DFT results

With r2SCAN+rVV10, we obtain for La2Ir2Sn (P4/mbm, No. 127) a magnetic moment per formula unit of 0.00 μB.
Calculations on AgMnF3 (Pnma, No. 62) with r2SCAN+rVV10 yield a magnetic moment per formula unit of 0.00 μB.
Calculations on CaAsS3 (C2/m) with r2SCAN+rVV10 yield a magnetic moment per formula unit of 0.00 μB.
With r²SCAN, we obtain for Li2ThCl6 (P-31m, No. 162) a magnetic moment per formula unit of 0.00 μB.
Calculations on Sr2LaFe2RuO9 (P-3m1, No. 164) with vdW-DF-C09 (remark: another spin order may be lower) yield a magnetic moment per formula unit of 9.35 μB.
With r2SCAN+rVV10, we obtain for CsH3 (R3m, No. 160) a magnetic moment per formula unit of 0.00 μB.
With WC, we obtain for Zr5Cr (Cmmm, No. 65) (remark: another spin order may be lower) a magnetic moment per formula unit of 1.83 μB.
With r²SCAN, we obtain for ZnTiN2 (P63/mmc) a magnetic moment per formula unit of 0.00 μB.
Calculations on Ge3Ir2S3 (R-3, No. 148) with r2SCAN+rVV10 yield a magnetic moment per formula unit of 0.00 μB.
With HSE, we obtain for Na3VOS3 (Cmc2_1, No. 36) a magnetic moment per formula unit of 0.00 μB.
Calculations on BaSrMnTeO6 (F-43m, No. 216) with r²SCAN (remark: not the ground state) yield a magnetic moment per formula unit of 5.0 μB.
With r²SCAN, we obtain for Sc2MoN (P21/m) a magnetic moment per formula unit of 0.00 μB.
With r²SCAN, we obtain for BiSbS3 (R3m, No. 160) a magnetic moment per formula unit of 0.00 μB.
With r²SCAN, we obtain for BaBeTe2 (C2/c, No. 15) a magnetic moment per formula unit of 0.00 μB.
With GGA-PBE, we obtain for YFeCu (Imma) (remark: another spin order may be lower) a magnetic moment per formula unit of 1.30 μB.
Calculations on Ru2TiSb (I4/mmm, No. 139) with r²SCAN (remark: the magnetic order is undecided) yield a magnetic moment per formula unit of 0.99 μB.